crystal  space group  case  functional  remark  result
Y2HgO4  C2/m  -  r²SCAN  -  energy above hull 0.0 meV/atom; cohesive energy 5.76 eV/atom; density 7.08 g/cm³; formation energy with spin-orbit coupling -2.902 eV/atom
La2RuPt3As4  P-4m2  -  r²SCAN  -  sizes of spin moments (with spin-orbit coupling, Ru) 0.69 μB
Sc3Ir4Zn  P4/mmm  -  r²SCAN  -  interband ε2 (0.5 eV) 39; interband ε2 (0.75 eV) 36; interband ε2 (1 eV) 40; interband ε2 (1.25 eV) 33; interband ε2 (1.5 eV) 26; interband ε2 (2 eV) 14
spinel Dy2CdS4  -  (111) surface plane, top layer a half layer of Dy, then Cd  r2SCAN+rVV10  4f levels left out  computed gap at face 1.28 eV